Computed values

Zr3In2Zn in P4/mmm, no. 123 by r2SCAN+SOC → D(E) averaged from about 0.2 eV below to about 0.2 eV above EF 0.637 states/eV per atom
Hf2RuZn in Fm-3m, no. 225 by DFT-PBEsol → D(E) averaged from about 0.2 eV below to about 0.2 eV above EF 0.542 states/eV per atom, mean magnitude of the group velocity on the Fermi surface 4.255 10⁵ m/s, G_Hill 49.01 GPa, modulus of elasticity (Hill average) 133.8 GPa, stiffness matrix element C11 216.8 GPa, stiffness matrix element C12 138.2 GPa